## monoclinic Y6SbSe5 in #12
r2SCAN+rVV10 results
interband ε2 (3 eV): 3.7
interband ε2 (5 eV): 6.5

## orthorhombic TaTe5 in #63
r2SCAN+rVV10 results
interband ε2 (3 eV): 10
interband ε2 (5 eV): 8.8

## rhombohedral Y2SnSe in #166
r2SCAN+rVV10 results
interband ε2 (0.5 eV): 20
interband ε2 (0.75 eV): 14
interband ε2 (1 eV): 14
interband ε2 (1.25 eV): 14
interband ε2 (1.5 eV): 11
interband ε2 (2 eV): 13

## tetragonal Pd3PtAu4 in #139
DFT-r2SCAN results
interband ε2 (0.5 eV): 36
interband ε2 (0.75 eV): 32
interband ε2 (1 eV): 29
interband ε2 (1.25 eV): 25
interband ε2 (1.5 eV): 21
interband ε2 (2 eV): 15

## orthorhombic Ti3MoPd2 in #65
DFT-r2SCAN results
interband ε2 (3 eV): 17
interband ε2 (5 eV): 11

## Sc3NiIr2Al3 in P-62m
DFT-r2SCAN results
interband ε2 (3 eV): 15
interband ε2 (5 eV): 7.8

## monoclinic Zn5GaAl6 in #10
DFT-r2SCAN results
interband ε2 (0.5 eV): 76
interband ε2 (0.75 eV): 31
interband ε2 (1 eV): 19
interband ε2 (1.25 eV): 12
interband ε2 (1.5 eV): 12
interband ε2 (2 eV): 36

## tetragonal TiNb2V in #123
DFT-r2SCAN results
interband ε2 (3 eV): 18
interband ε2 (5 eV): 13

## LaYNi4Sn2 in P-6m2
DFT-r2SCAN results
interband ε2 (3 eV): 7.8
interband ε2 (5 eV): 8.5

## Sr4Ag in Pm-3m
DFT-r2SCAN results
interband ε2 (0.5 eV): 35
interband ε2 (0.75 eV): 27
interband ε2 (1 eV): 22
interband ε2 (1.25 eV): 19
interband ε2 (1.5 eV): 15
interband ε2 (2 eV): 5.4

## tetragonal Au2PtAl in #99
DFT-r2SCAN results
interband ε2 (3 eV): 8.8
interband ε2 (5 eV): 5.8

## SrLaCu4 in Pmmm
DFT-r2SCAN results
interband ε2 (0.5 eV): 59
interband ε2 (0.75 eV): 34
interband ε2 (1 eV): 35
interband ε2 (1.25 eV): 29
interband ε2 (1.5 eV): 18
interband ε2 (2 eV): 8.6

## tetragonal NiRh4Zn2Ge in #123
DFT-r2SCAN results
interband ε2 (3 eV): 15
interband ε2 (5 eV): 6.2

## monoclinic Mg8AgZn2 in #12
DFT-r2SCAN results
interband ε2 (3 eV): 5.1
interband ε2 (5 eV): 1.0

## orthorhombic Zr3CoB7 in #63
DFT-r2SCAN results
interband ε2 (0.5 eV): 61
interband ε2 (0.75 eV): 42
interband ε2 (1 eV): 29
interband ε2 (1.25 eV): 24
interband ε2 (1.5 eV): 20
interband ε2 (2 eV): 19

## orthorhombic Pd3Pt2Al in #65
DFT-r2SCAN results
interband ε2 (0.5 eV): 100
interband ε2 (0.75 eV): 67
interband ε2 (1 eV): 51
interband ε2 (1.25 eV): 40
interband ε2 (1.5 eV): 31
interband ε2 (2 eV): 20

## orthorhombic LaY2Cu4Ge4 in #71
DFT-r2SCAN results
interband ε2 (3 eV): 18
interband ε2 (5 eV): 10

## tetragonal Sc2Mg2Cu2AuZn in #115
DFT-r2SCAN results
interband ε2 (3 eV): 9.4
interband ε2 (5 eV): 8.3

## orthorhombic Ba2CuZn3 in #69
DFT-r2SCAN results
interband ε2 (0.5 eV): 45
interband ε2 (0.75 eV): 45
interband ε2 (1 eV): 44
interband ε2 (1.25 eV): 31
interband ε2 (1.5 eV): 13
interband ε2 (2 eV): 8.9

## tetragonal TiFe4Al8 in #139
DFT-r2SCAN results
interband ε2 (0.5 eV): 72
interband ε2 (0.75 eV): 43
interband ε2 (1 eV): 30
interband ε2 (1.25 eV): 27
interband ε2 (1.5 eV): 22
interband ε2 (2 eV): 15

## monoclinic La6SiSb2Se3 in #12
r2SCAN+rVV10 results
interband ε2 (0.5 eV): 4.8
interband ε2 (0.75 eV): 1.8
interband ε2 (1 eV): 1.7
interband ε2 (1.25 eV): 3.8
interband ε2 (1.5 eV): 5.5
interband ε2 (2 eV): 6.0

## hexagonal Mg5In4 in #193
DFT-r2SCAN results
interband ε2 (3 eV): 5.0
interband ε2 (5 eV): 0.99

## monoclinic Pd8Al2Te in #12
DFT-r2SCAN results
interband ε2 (3 eV): 11
interband ε2 (5 eV): 5.8

## monoclinic Y4BiPTe2 in #10
r2SCAN+rVV10 results
interband ε2 (3 eV): 7.2
interband ε2 (5 eV): 9.5